crystal & space group & system & observed & method & remark & result \\
\hline
Y6Ge3SeS2 & C2/m & - & - & r²SCAN & - & E_hull 34 meV per atom; cohesive energy 5.40 eV atom⁻¹; total density of states (TDOS) at E_F 0.16 per eV per atom; Sommerfeld constant without mass enhancement 4.4 mJ/(mol K²); mass density 5.13 g/cm³ \\
amorphous Zr57Ta27Si10Nb6 oxide & - & - & - & r2SCAN+rVV10 & a learned potential made the glass & S_vib at T = 300 K 2.26 k_B per atom; vibrational zero-point energy 73.3 meV per atom \\
Sc3FeGa3Sn2 & P-62m & - & - & r²SCAN & - & E_hull 82 meV per atom; cohesive energy 4.01 eV atom⁻¹; total density of states (TDOS) at E_F 0.14 per eV per atom; Sommerfeld constant without mass enhancement 2.88 mJ/(mol K²); mass density 6.11 g/cm³; spin-orbit-corrected formation energy per atom -0.477 eV atom⁻¹ \\
CuAu2Zn6 & Immm & - & - & r²SCAN & - & E_hull 66 meV per atom; cohesive energy 2.28 eV atom⁻¹; total density of states (TDOS) at E_F 0.29 per eV per atom; Sommerfeld constant without mass enhancement 6.12 mJ/(mol K²); mass density 9.95 g/cm³; spin-orbit-corrected formation energy per atom -0.116 eV atom⁻¹ \\
monoclinic Zr-Ru-Ga compound Zr₂Ru₃Ga₂ & C2/m & - & - & r²SCAN & - & E_hull 85 meV per atom; cohesive energy 5.70 eV atom⁻¹; total density of states (TDOS) at E_F 0.55 per eV per atom; Sommerfeld constant without mass enhancement 9.10 mJ/(mol K²); mass density 9.07 g/cm³ \\
tetragonal Ti-Cd-Mg compound TiCdMg₂ & P4/mmm & - & - & PBEsol+DMFT & - & electronic specific-heat coefficient γ 20.864 mJ/(mol K²) \\
hexagonal Nb-Mn-Sn compound NbMnSn₄ & P6₂22 & - & - & r²SCAN & - & E_hull 16 meV per atom; cohesive energy 3.84 eV atom⁻¹; total density of states (TDOS) at E_F 0.49 per eV per atom; Sommerfeld constant without mass enhancement 6.90 mJ/(mol K²); mass density 7.84 g/cm³; spin-orbit-corrected formation energy per atom -0.056 eV atom⁻¹ \\
cubic Gd-Ag-In compound GdAg₂In & Fm3̄m & - & - & r²SCAN & - & phonon contribution to the entropy (T = 50 K) 38.4 J/(mol K); phonon contribution to the entropy (T = 100 K) 89.6 J/(mol K); phonon contribution to the entropy (T = 200 K) 153.2 J/(mol K); phonon contribution to the entropy (T = 298 K) 191.6 J/(mol K); phonon contribution to the entropy (T = 600 K) 260.8 J/(mol K); phonon contribution to the entropy (T = 1000 K) 311.6 J/(mol K) \\
tetragonal CuInSiSe₄ & I4̄ & - & - & r2SCAN+rVV10 & - & phonon contribution to the entropy (T = 50 K) 37.8 J/(mol K); phonon contribution to the entropy (T = 100 K) 97.3 J/(mol K); phonon contribution to the entropy (T = 200 K) 189.0 J/(mol K); phonon contribution to the entropy (T = 298 K) 251.3 J/(mol K); phonon contribution to the entropy (T = 600 K) 368.2 J/(mol K); phonon contribution to the entropy (T = 1000 K) 456.4 J/(mol K) \\
Rb2In2As2O & C2/m & element: In & - & PBEsol, harmonic, at constant volume & - & vibrational heat capacity at 298 K from PBEsol harmonic phonon calculations 165.9 J/(mol K) \\
tetragonal lanthanum nickel silicide (LaNi₂Si₂) & I4/mmm & - & - & GGA-PBEsol & - & frequency of the lowest Γ-point optical mode (negative values denote imaginary frequencies) 96.90 1/cm; isotropically averaged linear thermal expansion coefficient (TEC) at 300 K 10.21 ppm/K; average Grüneisen parameter at 300 K 1.655; heat capacity C_p at 300 K 117.95 J/(mol K); entropy at 298.15 K 150.60 J/(mol K) \\
monoclinic Ba-Co-Ir-Cu compound Ba₂Co₃IrCu₂ & Pm & - & - & PBEsol+DMFT & - & electronic specific-heat coefficient γ 124.88 mJ/(mol K²) \\
hexagonal BaNiSbH₂ & P6₃/mmc & - & - & r²SCAN & - & E_hull 0.0 meV per atom; cohesive energy 3.36 eV atom⁻¹; total density of states (TDOS) at E_F 0.32 per eV per atom; Sommerfeld constant without mass enhancement 3.80 mJ/(mol K²); mass density 6.17 g/cm³; spin-orbit-corrected formation energy per atom -0.580 eV atom⁻¹ \\
cubic Ca-Pd-Au-Bi compound CaPdAuBi & F4̄3m & - & - & r²SCAN & - & E_hull 132 meV per atom; cohesive energy 3.52 eV atom⁻¹; total density of states (TDOS) at E_F 0.32 per eV per atom; Sommerfeld constant without mass enhancement 3.00 mJ/(mol K²); mass density 10.57 g/cm³; spin-orbit-corrected formation energy per atom -0.514 eV atom⁻¹ \\
orthorhombic Zr-Ru-Ga compound Zr₅Ru₆Ga & Immm & - & - & r²SCAN & - & E_hull 0.0 meV per atom; cohesive energy 6.45 eV atom⁻¹; total density of states (TDOS) at E_F 0.21 per eV per atom; Sommerfeld constant without mass enhancement 5.9 mJ/(mol K²); mass density 9.39 g/cm³ \\
hexagonal calcium lanthanum antimonide (Ca₂La₃Sb₃) & P6₃/mcm & - & - & r2SCAN+rVV10 & - & E_hull 58 meV per atom; cohesive energy 4.33 eV atom⁻¹; total density of states (TDOS) at E_F 0.39 per eV per atom; Sommerfeld constant without mass enhancement 7.28 mJ/(mol K²); mass density 5.66 g/cm³; spin-orbit-corrected formation energy per atom -1.146 eV atom⁻¹ \\
monoclinic Ba-Ag-In compound Ba₂AgIn₂ & C2/m & - & - & r²SCAN & - & E_hull 49 meV per atom; cohesive energy 2.81 eV atom⁻¹; total density of states (TDOS) at E_F 0.55 per eV per atom; Sommerfeld constant without mass enhancement 6.50 mJ/(mol K²); mass density 6.20 g/cm³ \\
monoclinic francium manganese chloride (Fr₃Mn₂Cl₈) & C2/m & - & - & r2SCAN+U+rVV10 & - & E_hull 82 meV per atom; total density of states (TDOS) at E_F 0.46 per eV per atom; Sommerfeld constant without mass enhancement 14.0 mJ/(mol K²); mass density 4.07 g/cm³; spin-orbit-corrected formation energy per atom -1.794 eV atom⁻¹ \\
rhombohedral barium calcium yttrium telluride (Ba₃CaY₃Te₈) & R3̄m & - & - & r2SCAN+rVV10 & - & E_hull 50 meV per atom; cohesive energy 4.64 eV atom⁻¹; total density of states (TDOS) at E_F 0.23 per eV per atom; Sommerfeld constant without mass enhancement 8.2 mJ/(mol K²); mass density 5.23 g/cm³; spin-orbit-corrected formation energy per atom -1.838 eV atom⁻¹ \\
AgAuIn2Se4 & I-42m & - & - & r2SCAN+rVV10 & - & E_hull 68 meV per atom; cohesive energy 3.29 eV atom⁻¹; total density of states (TDOS) at E_F 0.007 per eV per atom; Sommerfeld constant without mass enhancement 0.128 mJ/(mol K²); mass density 6.45 g/cm³; spin-orbit-corrected formation energy per atom -0.400 eV atom⁻¹ \\
orthorhombic HfPb₂GeO₈ & Cmm2 & - & - & GGA-PBEsol & - & frequency of the lowest Γ-point optical mode (negative values denote imaginary frequencies) 65.73 1/cm; isotropically averaged linear thermal expansion coefficient (TEC) at 300 K 4.177 ppm/K; average Grüneisen parameter at 300 K 0.832; heat capacity C_p at 300 K 236.4 J/(mol K); entropy at 298.15 K 255.0 J/(mol K) \\
orthorhombic cobalt germanide (Co₂Ge) & Pnma & - & - & PBEsol+DMFT & - & electronic specific-heat coefficient γ 20.688 mJ/(mol K²) \\
gamma-TaON & - & - & - & r²SCAN & - & phonon contribution to the entropy (T = 50 K) 4.2 J/(mol K); phonon contribution to the entropy (T = 100 K) 15.3 J/(mol K); phonon contribution to the entropy (T = 200 K) 39.0 J/(mol K); phonon contribution to the entropy (T = 298 K) 59.1 J/(mol K); phonon contribution to the entropy (T = 600 K) 102.9 J/(mol K); phonon contribution to the entropy (T = 1000 K) 138.9 J/(mol K) \\
tetragonal barium rhodium germanide (BaRh₂Ge₂) & I4/mmm & (101)-oriented surface, 3.9 Å film & - & PBEsol+DMFT & - & electronic specific-heat coefficient γ 13.180 mJ/(mol K²) \\
orthorhombic Ba₂SiO₄ & Pnma & - & heat capacity = 134.9 J/(mol K) (298 K) & r2SCAN, quasi-harmonic to first order, at constant pressure, with the electrons' part, if any & - & C_P (r²SCAN, T = 300 K) 136.5 J/(mol K) \\
tetragonal Mn-Pd-Cu compound MnPd₂Cu & I4/mmm & - & - & r²SCAN & - & E_hull 11 meV per atom; cohesive energy 4.18 eV atom⁻¹; total density of states (TDOS) at E_F 0.35 per eV per atom; Sommerfeld constant without mass enhancement 3.28 mJ/(mol K²); mass density 9.79 g/cm³ \\
LiTiVSe4 & Cm & - & - & r²SCAN & - & E_hull 8 meV per atom; cohesive energy 4.22 eV atom⁻¹; total density of states (TDOS) at E_F 0.09 per eV per atom; Sommerfeld constant without mass enhancement 1.47 mJ/(mol K²); mass density 4.79 g/cm³ \\
tetragonal Ti-Fe-Cu compound Ti₄FeCu & P4/mmm & - & - & r²SCAN & - & E_hull 36 meV per atom; cohesive energy 4.65 eV atom⁻¹; total density of states (TDOS) at E_F 0.57 per eV per atom; Sommerfeld constant without mass enhancement 8.04 mJ/(mol K²); mass density 5.87 g/cm³ \\
cubic hafnium iron ruthenium germanide (HfFeRuGe) & F4̄3m & - & - & r²SCAN & - & molar heat capacity at constant volume at 50 K 18.4 J/(mol K); molar heat capacity at constant volume at 100 K 56.4 J/(mol K); molar heat capacity at constant volume at 200 K 85.2 J/(mol K); molar heat capacity at constant volume at 298 K 92.8 J/(mol K); molar heat capacity at constant volume at 600 K 98.0 J/(mol K); molar heat capacity at constant volume at 1000 K 99.2 J/(mol K) \\
orthorhombic La-Sc-Au compound La₃ScAu₂ & Ibam & - & - & r²SCAN & - & E_hull 51 meV per atom; cohesive energy 4.39 eV atom⁻¹; total density of states (TDOS) at E_F 1.02 per eV per atom; Sommerfeld constant without mass enhancement 14.40 mJ/(mol K²); mass density 7.97 g/cm³; spin-orbit-corrected formation energy per atom -0.641 eV atom⁻¹ \\
hexagonal ordered NbTe₀.₅Se₁.₅ & P6̄m2 & - & - & r2SCAN+rVV10 & - & E_hull 30 meV per atom; cohesive energy 4.90 eV atom⁻¹; total density of states (TDOS) at E_F 0.46 per eV per atom; Sommerfeld constant without mass enhancement 3.27 mJ/(mol K²); mass density 6.40 g/cm³; spin-orbit-corrected formation energy per atom -0.873 eV atom⁻¹ \\
tetragonal titanium oxide (TiO₂) & P4₂/mnm & - & heat capacity = 13.16 cal/(mol K) (rutile, 298 K) & a learned potential, harmonic, at constant volume, without any electrons' part, on a structure that the potential relaxed and DFT didn't & - & harmonic phonon heat capacity at 298 K calculated with a machine-learned potential 55.5 J/(mol K) \\